DFT results

Ni3MoO6 (P-3m1) / r²SCAN+U / magnetic moment per atom: 0.00 μB per atom
cubic PuGa (Pm-3m) / LDA / magnetic moment per atom: 2.73 μB per atom
tetragonal TiCoPt$_2$ (P4/mmm) / r2SCAN / magnetic moment per atom: 0.00 μB per atom
LaMg3InAs4 (Pnma) / r²SCAN+rVV10 / magnetic moment per atom: 0.00 μB per atom
monoclinic CrRuIr$_4$ (C2/m) / r2SCAN / magnetic moment per atom: 0.00 μB per atom
K2PtTe2 (Immm) / HSE06+D3 / magnetic moment per atom: 0.00 μB per atom
monoclinic LiNi$_3$AlO$_5$ (C2/m) / r²SCAN+U / magnetic moment per atom: 0.00 μB per atom
tetragonal CuBe$_3$O$_4$ (I-42m) / r²SCAN+U / magnetic moment per atom: 0.00 μB per atom
Ti2AsSe2 (R-3m) / r2SCAN / magnetic moment per atom: 0.00 μB per atom
Ra3Ni2H12 (P-3m1) / r2SCAN / magnetic moment per atom: 0.00 μB per atom
monoclinic AuGaTeSe (Cc) / r²SCAN+rVV10 / magnetic moment per atom: 0.00 μB per atom
tetragonal Co$_4$Rh (I4/m) / LDA / magnetic moment per atom: 1.46 μB per atom
tetragonal NiPd$_5$Se (P4/mmm) / r2SCAN (remark: the magnetic order is undecided) / magnetic moment per atom: 0.26 μB per atom
orthorhombic NbCo$_3$ (Fmmm) / MS0 / magnetic moment per atom: 0.84 μB per atom [experiment: NbCo3 (C15, Fd-3m): saturation moment per atom = 0.128 μB]
rhombohedral Sr$_5$Bi$_2$Te$_2$ (R-3m) / r²SCAN+rVV10 / magnetic moment per atom: 0.00 μB per atom
TaPd3Pt4 (I4/mmm) / r2SCAN / magnetic moment per atom: 0.00 μB per atom
tetragonal In$_4$PbBi$_3$ (I4/mcm) / r2SCAN / magnetic moment per atom: 0.00 μB per atom
rhombohedral Cu$_6$WO$_{12}$ (R-3) / r2SCAN / magnetic moment per atom: 0.00 μB per atom
tetragonal Zr$_2$VZnN (P4/mmm) / r2SCAN / magnetic moment per atom: 0.00 μB per atom
orthorhombic Mo$_7$B$_2$ (Cmmm) / r2SCAN / magnetic moment per atom: 0.00 μB per atom
triclinic CsCuCoBr$_5$ (P-1) / r²SCAN+U+rVV10 / magnetic moment per atom: 0.25 μB per atom
FeRh7 (I4/mmm) / PBEsol / magnetic moment per atom: 0.35 μB per atom
cubic K$_4$TlNp$_3$O$_{12}$ (Im-3m) / r²SCAN+U / magnetic moment per atom: 0.00 μB per atom
triclinic W$_4$CrFePtCu (P-1) / r2SCAN / magnetic moment per atom: 0.25 μB per atom
Fe7RuO12 (P1) / r²SCAN+U / magnetic moment per atom: 0.20 μB per atom
LaMnSi (P4/nmm) / r2SCAN / magnetic moment per atom: 0.00 μB per atom [experiment: saturation moment per atom = 0.08 μB (PbFCl type)]
orthorhombic VMnIrNi (Pmmm), [100] axis strained uniaxially by +1% / optB88-vdW (remark: doubtful) / magnetic moment per atom: 0.43 μB per atom
monoclinic Cs$_2$ScPaTe$_4$ (P2/m) / r²SCAN+rVV10 / magnetic moment per atom: 0.00 μB per atom
tetragonal Mg$_{15}$Ni$_7$Al$_8$O$_{15}$ (P4/mmm) / r2SCAN / magnetic moment per atom: 0.00 μB per atom
Rb2BaIrO4 (I-4m2), on the lattice of K2BaIrO4 / HSE06 / magnetic moment per atom: 0.00 μB per atom
monoclinic CaGd$_2$Te$_4$ (P2/m) / r²SCAN+rVV10 (remark: the magnetic order is undecided) / magnetic moment per atom: 0.00 μB per atom
trigonal KLiMnBr$_6$ (P312) / r²SCAN+U+rVV10 / magnetic moment per atom: 0.33 μB per atom